DFT results

According to r2SCAN+rVV10, CsCd4As3 (R-3m) has a dNN(Cd–As) of 2.65 Å and a dNN(Cs–As) of 3.65 Å.